DFT results

[DFT (r2SCAN)] Ba2Pd2Ga3 (space group C2/m) (remark: metallic, and in good metals electrons carry most of the heat): B/G = 2.62, longitudinal wave speed cL = 3.60 km/s, vt = 1.81 km/s, mean sound velocity vm = 2.03 km/s, Debye temperature TD = 210 K, minimum lattice thermal conductivity = 0.48 W/m·K
[r2SCAN+rVV10] C18H16N4O (space group C2/c): energy spacing of the two uppermost valence bands = 0.00 eV
[DFT (r2SCAN)] La2Rh4IrSb3 (space group P-4m2): slope of ln(magnetic moment) vs. ln(volume) = 4.32, bulk modulus −V(∂P/∂V) = 132 GPa
[DFT (r2SCAN)] La3LuBeS7 (space group P6_3), at 600 K: force from third-order IFCs as % of that from second-order IFCs at classical thermal displacements = 25, % of heat-carrying phonon scattering from 4ph processes = 9, wave-like tunneling share of κL in percent = 25
[DFT (r2SCAN)] Cu6GaSn (space group P-6m2): PDOS(EF) of copper 3d orbitals per eV per atom of Cu = 0.11, PDOS(EF) of gallium 4s orbitals per eV per atom of Ga = 0.087, PDOS(EF) of gallium 4p orbitals per eV per atom of Ga = 0.51, PDOS(EF) of tin 5s orbitals per eV per atom of Sn = 0.082, PDOS(EF) of tin 5p orbitals per eV per atom of Sn = 0.45
[DFT (r2SCAN)] Ca2BeGe2O7 (space group P-42_1m): avg. on-site spring constant k of Ca = 114 N/m, avg. on-site spring constant k of Be = 250 N/m, avg. on-site spring constant k of Ge = 613 N/m, avg. on-site spring constant k of O = 262 N/m
[DFT (r2SCAN)] AgMgScF6 (space group P-31c): modulus of rigidity (G) = 16.5 GPa, modulus of elasticity = 44.9 GPa, Poisson's ratio σ = 0.36, calculated density = 3.83 g cm⁻³, bulk modulus −V(∂P/∂V) = 43.0 GPa, universal elastic anisotropy (AU) = 1.5
[r2SCAN+rVV10] C8H12CaN2O8 (space group P2_1/c): elastic tensor component C46 = -1.5 GPa